Q: What does LDA give for Heusler Co<sub>2</sub>MnSi (space group Fm-3m)?
A: The net moment per formula unit is 5.00 μB.

Task: estimate the mBEEF result for Fe<sub>3</sub>MnTe<sub>4</sub> (space group P-42m).
Answer: magnetic moment 0.11 μB/formula unit

Task: estimate the r2SCAN result for La<sub>2</sub>SrO<sub>4</sub> (space group Pnma).
Answer: total magnetic moment per formula unit 0.00 μB

Q: What does r2SCAN give for Ta<sub>2</sub>O<sub>4</sub>TeI (space group Pm)?
A: The total magnetization per formula unit is 0.00 μ_B.

Q: What does r2SCAN give for strontium monobromide (space group Ibam)?
A: The magnetic moment is 0.00 μB per formula unit.

Task: estimate the r2SCAN+rVV10 result for In<sub>3</sub>SbTe<sub>3</sub> (space group Cm).
Answer: magnetic moment 0.00 μB/formula unit

Task: estimate the PW91+U result for FeCdO<sub>2</sub> (space group P4/mmm) (remark: another spin order may be lower).
Answer: magnetic moment 3.96 μB per formula unit

Q: What does PBE give for NaCoMnO4 (space group Imma)?
A: The total spin moment is 0.00 μB/formula unit.

Task: estimate the PBEsol result for Ru<sub>32</sub>Mg<sub>31</sub>SbP<sub>32</sub> (space group Cm).
Answer: magnetic moment 0.00 μB per formula unit

Task: estimate the r2SCAN+U result for CdMn(CO3)2 (space group R-3).
Answer: magnetic moment 0.00 μB per formula unit

Q: What does r2SCAN give for SnCoAg<sub>2</sub> (space group Fm-3m) (remark: another spin order may be lower)?
A: The total magnetic moment is 1.84 μB per formula unit.

Task: estimate the r2SCAN+rVV10 result for Cs2AgNbTe4 (space group P-1).
Answer: total magnetic moment 0.00 μB per formula unit

Task: estimate the r2SCAN+U result for FeBaO<sub>3</sub> (space group Cmcm).
Answer: total spin moment 0.00 μB per formula unit

Task: estimate the r2SCAN+U result for CuV2O6 (space group P-1) (remark: the magnetic order is undecided).
Answer: net moment 1.00 μB/formula unit

Q: What does M06-SX give for Ni<sub>2</sub>PtFeN (space group P4/mmm) (remark: not the ground state)?
A: The net magnetic moment is 0.01 μB per formula unit.

Q: What does r2SCAN+U give for gillespite-type CrCaSi<sub>4</sub>O<sub>10</sub>?
A: The magnetic moment is 0.00 μB per formula unit.